First-principles data

## AuCu4Gd (space group No. 216)
r²SCAN results
interband part of Im ε(ω) at a photon energy of 0.5 eV: 123
interband part of Im ε(ω) at a photon energy of 0.75 eV: 55
interband part of Im ε(ω) at a photon energy of 1 eV: 24
interband part of Im ε(ω) at a photon energy of 1.25 eV: 9.9
interband part of Im ε(ω) at a photon energy of 1.5 eV: 8.0
interband part of Im ε(ω) at a photon energy of 2 eV: 18

## Mg2CuSe3 (space group No. 193)
r²SCAN results
interband part of Im ε(ω) at a photon energy of 0.5 eV: 19
interband part of Im ε(ω) at a photon energy of 0.75 eV: 3.5
interband part of Im ε(ω) at a photon energy of 1 eV: 1.5
interband part of Im ε(ω) at a photon energy of 1.25 eV: 1.0
interband part of Im ε(ω) at a photon energy of 1.5 eV: 0.74
interband part of Im ε(ω) at a photon energy of 2 eV: 0.94

## AlPdRuTi (space group No. 99)
r²SCAN results
interband part of Im ε(ω) at a photon energy of 0.5 eV: 42
interband part of Im ε(ω) at a photon energy of 0.75 eV: 19
interband part of Im ε(ω) at a photon energy of 1 eV: 12
interband part of Im ε(ω) at a photon energy of 1.25 eV: 16
interband part of Im ε(ω) at a photon energy of 1.5 eV: 24
interband part of Im ε(ω) at a photon energy of 2 eV: 19

## ScRhPtAu (space group Pmmm)
r²SCAN results
interband part of Im ε(ω) at a photon energy of 0.5 eV: 45
interband part of Im ε(ω) at a photon energy of 0.75 eV: 26
interband part of Im ε(ω) at a photon energy of 1 eV: 22
interband part of Im ε(ω) at a photon energy of 1.25 eV: 19
interband part of Im ε(ω) at a photon energy of 1.5 eV: 15
interband part of Im ε(ω) at a photon energy of 2 eV: 33

## TiSb2 (space group No. 62)
r²SCAN results
interband part of Im ε(ω) at a photon energy of 0.5 eV: 39
interband part of Im ε(ω) at a photon energy of 0.75 eV: 27
interband part of Im ε(ω) at a photon energy of 1 eV: 29
interband part of Im ε(ω) at a photon energy of 1.25 eV: 31
interband part of Im ε(ω) at a photon energy of 1.5 eV: 29
interband part of Im ε(ω) at a photon energy of 2 eV: 31

## Mg8CuZn4 (space group I4/m)
r²SCAN results
interband part of Im ε(ω) at a photon energy of 3 eV: 4.1
interband part of Im ε(ω) at a photon energy of 5 eV: 1.2

## Sn2LaS4 (space group No. 63)
r2SCAN+rVV10 results
interband part of Im ε(ω) at a photon energy of 3 eV: 11
interband part of Im ε(ω) at a photon energy of 5 eV: 13

## Zn4PtPd5 (space group No. 123)
r²SCAN results
interband part of Im ε(ω) at a photon energy of 3 eV: 10
interband part of Im ε(ω) at a photon energy of 5 eV: 6.0

## PtNaF6 (space group No. 148)
r²SCAN results
interband part of Im ε(ω) at a photon energy of 3 eV: 1.5
interband part of Im ε(ω) at a photon energy of 5 eV: 0.00

## YPd14Sb (space group P4/mmm)
r²SCAN results
interband part of Im ε(ω) at a photon energy of 0.5 eV: 115
interband part of Im ε(ω) at a photon energy of 0.75 eV: 71
interband part of Im ε(ω) at a photon energy of 1 eV: 47
interband part of Im ε(ω) at a photon energy of 1.25 eV: 35
interband part of Im ε(ω) at a photon energy of 1.5 eV: 25
interband part of Im ε(ω) at a photon energy of 2 eV: 18

## MgRh3B (space group Imm2)
r²SCAN results
interband part of Im ε(ω) at a photon energy of 3 eV: 11
interband part of Im ε(ω) at a photon energy of 5 eV: 5.9

## Ga3Ir2Rh (space group No. 123)
r²SCAN results
interband part of Im ε(ω) at a photon energy of 0.5 eV: 24
interband part of Im ε(ω) at a photon energy of 0.75 eV: 23
interband part of Im ε(ω) at a photon energy of 1 eV: 26
interband part of Im ε(ω) at a photon energy of 1.25 eV: 21
interband part of Im ε(ω) at a photon energy of 1.5 eV: 19
interband part of Im ε(ω) at a photon energy of 2 eV: 16

## Ga3PtMg3Si2 (space group No. 189)
r²SCAN results
interband part of Im ε(ω) at a photon energy of 0.5 eV: 2.6
interband part of Im ε(ω) at a photon energy of 0.75 eV: 11
interband part of Im ε(ω) at a photon energy of 1 eV: 23
interband part of Im ε(ω) at a photon energy of 1.25 eV: 28
interband part of Im ε(ω) at a photon energy of 1.5 eV: 27
interband part of Im ε(ω) at a photon energy of 2 eV: 37

## Al2SrGe2 (space group No. 62)
r²SCAN results
interband part of Im ε(ω) at a photon energy of 0.5 eV: 1.5
interband part of Im ε(ω) at a photon energy of 0.75 eV: 1.3
interband part of Im ε(ω) at a photon energy of 1 eV: 1.8
interband part of Im ε(ω) at a photon energy of 1.25 eV: 3.0
interband part of Im ε(ω) at a photon energy of 1.5 eV: 5.2
interband part of Im ε(ω) at a photon energy of 2 eV: 19

## SnSc4AsSe2 (space group No. 10)
r²SCAN results
interband part of Im ε(ω) at a photon energy of 3 eV: 9.4
interband part of Im ε(ω) at a photon energy of 5 eV: 7.9

## La2SbS (space group R-3m)
r2SCAN+rVV10 results
interband part of Im ε(ω) at a photon energy of 3 eV: 7.8
interband part of Im ε(ω) at a photon energy of 5 eV: 6.7

## Zn3PtSc4 (space group No. 123)
r²SCAN results
interband part of Im ε(ω) at a photon energy of 3 eV: 9.5
interband part of Im ε(ω) at a photon energy of 5 eV: 11

## AlNi2La2 (space group No. 127)
r²SCAN results
interband part of Im ε(ω) at a photon energy of 3 eV: 13
interband part of Im ε(ω) at a photon energy of 5 eV: 7.0

## GaBa4Sb4 (space group No. 137)
r2SCAN+rVV10 results
interband part of Im ε(ω) at a photon energy of 0.5 eV: 13
interband part of Im ε(ω) at a photon energy of 0.75 eV: 4.6
interband part of Im ε(ω) at a photon energy of 1 eV: 2.6
interband part of Im ε(ω) at a photon energy of 1.25 eV: 3.5
interband part of Im ε(ω) at a photon energy of 1.5 eV: 4.1
interband part of Im ε(ω) at a photon energy of 2 eV: 6.3

## AlNi8B2 (space group No. 12)
r²SCAN results
interband part of Im ε(ω) at a photon energy of 0.5 eV: 118
interband part of Im ε(ω) at a photon energy of 0.75 eV: 67
interband part of Im ε(ω) at a photon energy of 1 eV: 44
interband part of Im ε(ω) at a photon energy of 1.25 eV: 34
interband part of Im ε(ω) at a photon energy of 1.5 eV: 27
interband part of Im ε(ω) at a photon energy of 2 eV: 17

## Ag3IrLa4 (space group No. 123)
r²SCAN results
interband part of Im ε(ω) at a photon energy of 3 eV: 9.9
interband part of Im ε(ω) at a photon energy of 5 eV: 6.6

## InIrZr2 (space group No. 123)
r²SCAN results
interband part of Im ε(ω) at a photon energy of 0.5 eV: 31
interband part of Im ε(ω) at a photon energy of 0.75 eV: 34
interband part of Im ε(ω) at a photon energy of 1 eV: 40
interband part of Im ε(ω) at a photon energy of 1.25 eV: 31
interband part of Im ε(ω) at a photon energy of 1.5 eV: 28
interband part of Im ε(ω) at a photon energy of 2 eV: 21

## InAgSc2 (space group No. 225)
r²SCAN results
interband part of Im ε(ω) at a photon energy of 3 eV: 8.3
interband part of Im ε(ω) at a photon energy of 5 eV: 7.1

## Sc2CuAl3 (space group P63/mmc)
r²SCAN results
interband part of Im ε(ω) at a photon energy of 0.5 eV: 92
interband part of Im ε(ω) at a photon energy of 0.75 eV: 49
interband part of Im ε(ω) at a photon energy of 1 eV: 21
interband part of Im ε(ω) at a photon energy of 1.25 eV: 18
interband part of Im ε(ω) at a photon energy of 1.5 eV: 26
interband part of Im ε(ω) at a photon energy of 2 eV: 19

## InSb3 (space group No. 129)
r2SCAN+rVV10 results
interband part of Im ε(ω) at a photon energy of 0.5 eV: 47
interband part of Im ε(ω) at a photon energy of 0.75 eV: 28
interband part of Im ε(ω) at a photon energy of 1 eV: 28
interband part of Im ε(ω) at a photon energy of 1.25 eV: 30
interband part of Im ε(ω) at a photon energy of 1.5 eV: 25
interband part of Im ε(ω) at a photon energy of 2 eV: 27

## Ga5MoSc2 (space group No. 107)
r²SCAN results
interband part of Im ε(ω) at a photon energy of 0.5 eV: 13
interband part of Im ε(ω) at a photon energy of 0.75 eV: 39
interband part of Im ε(ω) at a photon energy of 1 eV: 40
interband part of Im ε(ω) at a photon energy of 1.25 eV: 32
interband part of Im ε(ω) at a photon energy of 1.5 eV: 31
interband part of Im ε(ω) at a photon energy of 2 eV: 23

## Fe2CeP2 (space group No. 139)
r²SCAN results
interband part of Im ε(ω) at a photon energy of 0.5 eV: 55
interband part of Im ε(ω) at a photon energy of 0.75 eV: 51
interband part of Im ε(ω) at a photon energy of 1 eV: 34
interband part of Im ε(ω) at a photon energy of 1.25 eV: 27
interband part of Im ε(ω) at a photon energy of 1.5 eV: 29
interband part of Im ε(ω) at a photon energy of 2 eV: 20

## Al3ZnAc (space group No. 107)
r²SCAN results
interband part of Im ε(ω) at a photon energy of 0.5 eV: 73
interband part of Im ε(ω) at a photon energy of 0.75 eV: 42
interband part of Im ε(ω) at a photon energy of 1 eV: 39
interband part of Im ε(ω) at a photon energy of 1.25 eV: 38
interband part of Im ε(ω) at a photon energy of 1.5 eV: 30
interband part of Im ε(ω) at a photon energy of 2 eV: 30

## ScZr2Al6 (space group P6/mmm)
r²SCAN results
interband part of Im ε(ω) at a photon energy of 3 eV: 21
interband part of Im ε(ω) at a photon energy of 5 eV: 9.9

## Ga3Rh2 (space group No. 164)
r²SCAN results
interband part of Im ε(ω) at a photon energy of 0.5 eV: 58
interband part of Im ε(ω) at a photon energy of 0.75 eV: 36
interband part of Im ε(ω) at a photon energy of 1 eV: 11
interband part of Im ε(ω) at a photon energy of 1.25 eV: 8.0
interband part of Im ε(ω) at a photon energy of 1.5 eV: 9.5
interband part of Im ε(ω) at a photon energy of 2 eV: 16

## BaRh5Si3 (space group Cmcm)
r²SCAN results
interband part of Im ε(ω) at a photon energy of 3 eV: 11
interband part of Im ε(ω) at a photon energy of 5 eV: 5.0

## Ca2Zn3Ga4Si (space group P-4m2)
r²SCAN results
interband part of Im ε(ω) at a photon energy of 3 eV: 22
interband part of Im ε(ω) at a photon energy of 5 eV: 6.1